Computed values

At the r2SCAN+rVV10 level, the Cu<sub>3</sub>Sn (100)/Fe<sub>2</sub>O<sub>3</sub> (01-12) interface shows a smallest cross-interface atomic separation of 1.97 Å and a potential step due to the interface dipole of -0.04 eV.
According to HSE06, as a correction to r2SCAN+rVV10, the (112) facet of aluminum phosphate (AlPO<sub>4</sub>) [I-4] (remark: from the mean of two faces 1.9 eV apart; about 1.0 eV more on a face of like energy) has a surface IP (HSE06) of 10.43 eV and an electron affinity χ of the lowest-energy surface calculated with HSE06 of 2.62 eV.
According to SCAN, the Sr<sub>Ca</sub> defect in Ca<sub>2</sub>Rh<sub>3</sub>Pt [R-3m] (sublattice concentration 1/8) (remark: doubtful: it includes the strain energy of another functional's geometry) has a ΔE<sub>sub</sub> of 0.59 eV.
According to HSE06 + SOC, AlAs/AlAsP (37.5% P) on a (001) GaAs substrate has an electron barrier from the first layer into the second layer of -0.166 eV, a hole barrier from the first layer into the second layer of 0.129 eV, a theoretical band gap E<sub>g</sub> of the first layer of 1.971 eV and a theoretical band gap E<sub>g</sub> of the second layer of 1.935 eV.
According to r²SCAN, Ta<sub>2</sub>OsB<sub>2</sub> [P4/mnc] has an elastic shear modulus of 181 GPa, an E of 458 GPa, a negative ratio of transverse to axial strain of 0.26, a calculated density of 16.1 g/cm^3, a bulk modulus of 322 GPa and an A<sub>U</sub> of 0.27.
According to r2SCAN+rVV10, Sr<sub>6</sub>Pd<sub>2</sub>Cu [C2/m] has an imaginary part of the dielectric constant due to interband transitions at 0.5 eV of 32, an imaginary part of the dielectric constant due to interband transitions at 0.75 eV of 29, an imaginary part of the dielectric constant due to interband transitions at 1 eV of 24, an imaginary part of the dielectric constant due to interband transitions at 1.25 eV of 22, an imaginary part of the dielectric constant due to interband transitions at 1.5 eV of 17 and an imaginary part of the dielectric constant due to interband transitions at 2 eV of 6.1.
According to PBEsol+U, Sr<sub>6</sub>Ru<sub>3</sub>O<sub>14</sub> [P3] has a max. longitudinal piezo coefficient e of 0.94 C m⁻², a maximum longitudinal piezoelectric strain coefficient of 48.8 pC/N, a largest shear component of the piezoelectric strain tensor of 52.6 pC/N, a hydrostatic charge coefficient d<sub>h</sub> (absolute value) of 12.5 pC/N, a maximum longitudinal g coefficient of 268 mV m/N and a highest electromechanical coupling constant K² (thickness mode) of 11.4 %.
At the r2SCAN+U level, ZnMn<sub>2</sub>GaO<sub>6</sub> [P1] shows a pressure derivative of the band gap of -11.6 meV/GPa, a theoretical dE_g/d ln V of 2.28 eV, a theoretical rate of change of the minimum vertical gap with the natural logarithm of volume of 1.99 eV, a d ln μ/d ln V of the magnetic moment μ of 0.38 and a bulk modulus of 196 GPa.
According to r2SCAN+DMFT at 600 K with a fixed double counting, paramagnetic, Lu<sub>4</sub>FeCo<sub>3</sub>C<sub>4</sub> [P-4m2] (double counting: fixed, bands: r2scan, kelvin: 600) has an E<sub>g</sub> (DMFT, paramagnetic) of 0.0 eV, a maximum persistent local moment μ<sub>loc</sub> (one Cartesian component, paramagnetic DMFT) of 0.72 μ_B and a highest DMFT-calculated instantaneous local moment along the quantization axis of 1.85 μ_B.
At the r2SCAN+rVV10 level, Ag(BF<sub>4</sub>)<sub>2</sub> [C2/m] shows a paramagnetic Curie–Weiss temperature of 2.1 K.
According to r²SCAN, B11 TiAg [P4/nmm] has an orbital-resolved DOS at E<sub>F</sub> for Ti 3d (eV⁻¹ per Ti atom) of 0.69 and an orbital-resolved DOS at E<sub>F</sub> for Ag 4d (eV⁻¹ per Ag atom) of 0.031.
At the r²SCAN level, Mg<sub>2</sub>Ga<sub>6</sub>Sn [Imm2] shows an elastic stiffness constant C<sub>44</sub> of 34.8 GPa, an elastic stiffness constant C<sub>55</sub> of 15.1 GPa and an elastic stiffness constant C<sub>66</sub> of 23.9 GPa.
According to PBEsol, MgZnInSn [P3m1] has a bulk resistivity at room temperature of 24.0 μΩ·cm.
At the r²SCAN level, Ba<sub>3</sub>SrZn<sub>2</sub>W<sub>2</sub>O<sub>12</sub> [R3m] shows a magnetic moment of 0.00 μB/atom.
According to r²SCAN, Y<sub>2</sub>RuIn<sub>3</sub> [P6<sub>3</sub>/mmc] has a ⟨q<sub>Bader</sub>⟩(Y) of 1.53 e, a ⟨q<sub>Bader</sub>⟩(Ru) of -1.31 e and a ⟨q<sub>Bader</sub>⟩(In) of -0.58 e.
At the AM05 level, ZrTiNbN3 [I4mm] shows a D(E) averaged from about 0.4 eV below to about 0.4 eV above E<sub>F</sub> of 0.440 states/eV per atom.
At the HSE06 level, Mg<sub>3</sub>Ga<sub>2</sub>Se<sub>6</sub> [C2] shows a magnetic moment of 0.00 μB/atom.
According to r2SCAN with HSE06 band edges, Zn vacancy in Zn3InGaO6 [R3m] (site 3a at 0 0 0.12) has a number of singly occupied orbitals in the +3 charge state of 1, a number of singly occupied orbitals in the 0 charge state of 2, a number of singly occupied orbitals in the -1 charge state of 1 and a number of singly occupied orbitals in the -2 charge state of 0.00.
At the rev-vdW-DF2 level, HgNO3 [P21] shows a calculated density of 5.58 g/cm^3 and an E<sub>compound</sub> − E<sub>competing</sub> phases of 5 meV atom⁻¹.
According to r2SCAN+rVV10, the 121Sb Mössbauer effect in Y<sub>3</sub>Sb<sub>2</sub>As [I4/mmm] has a Sb Mössbauer isomer shift with respect to InSb of 1.43 mm/s, a quadrupole coupling eQV_zz at the Sb site of -0.46 mm/s, a V<sub>zz</sub>(Sb) of 1.05 ×10²¹ V/m² and an EFG asymmetry parameter η at the Sb site of 0.00.
According to r²SCAN, orthorhombic beryllium silicon nitride has a bulk elastic modulus of 236 GPa.
According to r²SCAN, LuNi<sub>4</sub>Cd [F-43m] has a highest phonon energy ħω_max of 39 meV.
According to r²SCAN, Ca<sub>2</sub>HfIr<sub>4</sub>Ge<sub>3</sub> [P-4m2] has a ⟨q<sub>Bader</sub>⟩(Ca) of 1.43 e, a ⟨q<sub>Bader</sub>⟩(Hf) of 1.65 e, a ⟨q<sub>Bader</sub>⟩(Ir) of -1.25 e and a ⟨q<sub>Bader</sub>⟩(Ge) of 0.16 e.
At the HSE06 level, LiLuNiSn [F-43m] shows a theoretical energy gap of 0.52 eV.